With mBJ, we obtain for CaAl2O4 in P21/m (remark: doubtful) a m<sub>e</sub>* of 1.73 m_0.

With r2SCAN, we obtain for NaRaPO4 in P3m1 a minimum P–O interatomic distance of 1.53 Å, a minimum Na–O interatomic distance of 2.27 Å and a minimum Ra–O interatomic distance of 2.71 Å.

With r2SCAN, we obtain for holmia in P-3m1 a m<sub>e</sub>* in the ab plane of 0.75 m_0 and a conduction-band effective mass along c of 1.0 m_0.

With r2SCAN, we obtain for Y<sub>7</sub>ScO<sub>12</sub> in C2/c a V<sub>zz</sub> at the Sc nucleus of 4.13 ×10²¹ V/m², a (V<sub>xx</sub> − V<sub>yy</sub>)/V<sub>zz</sub> at the Sc site of 0.24, a magnitude of e²qQ/h at the Sc site of 22.0 MHz and a frequency of the uppermost Sc NQR line of 4.68 MHz.

Calculations on aluminium monoxycarbide in R-3m with PBEsol yield a m<sub>h</sub>* (harmonic average over directions) of 0.619 m_0.

With r2SCAN, we obtain for MgIr<sub>2</sub>O<sub>6</sub> in P321 a single-crystal elastic constant C11 of 381 GPa, a single-crystal elastic constant C12 of 164 GPa, a single-crystal elastic constant C13 of 181 GPa, a single-crystal elastic constant C33 of 272 GPa, a single-crystal elastic constant C44 of 171 GPa and a single-crystal elastic constant C14 of 3.0 GPa.

With r2SCAN, we obtain for TaMoN (001) in P4/nmm a vacuum work function of 2.7 eV.

With an optimally tuned hybrid (PBE-based), we obtain for CsTaI<sub>6</sub> in C2/c a tuned fraction of short-range exact exchange of 38.6 % and a spread Ω of the Wannier function used in the optimal tuning of 2.75 Å².

Calculations on ZnGaSnSb<sub>3</sub> in Imm2 with r2SCAN+rVV10 yield an imaginary part of the interband dielectric function at 0.5 eV of 2.3, an imaginary part of the interband dielectric function at 0.75 eV of 2.9, an imaginary part of the interband dielectric function at 1 eV of 4.8, an imaginary part of the interband dielectric function at 1.25 eV of 9.8, an imaginary part of the interband dielectric function at 1.5 eV of 13 and an imaginary part of the interband dielectric function at 2 eV of 12.

With HSE06, we obtain for electrons trapped by the film itself in amorphous Al<sub>2</sub>SiO<sub>5</sub> (site-to-site average) (remark: this method failed its lab check; a learned potential made the glass; HSE06 spreads holes too much in silica; often metastable) a (0/−) defect level above the top of the valence band of 5.71 eV and a (0/−) defect level below the bottom of the conduction band of 0.03 eV.

Calculations on PbHgSe<sub>2</sub> in Amm2 (at p = 4 GPa) with rev-vdW-DF2 yield a volume per atom of 24 Å³/atom.

Calculations on SiO<sub>2</sub>(10-10) [P3<sub>2</sub>21] on CuInSe<sub>2</sub>(101) [I-42d] with r2SCAN+rVV10 yield a shortest distance across the interface of 2.00 Å.